Crystal & Symmetry & Functional & Unit cell volume (hexagonal axes, 36 atoms) [Å³] \\
\hline
K3AuSe2 & R-3c & MS-B86bl & 1355 \\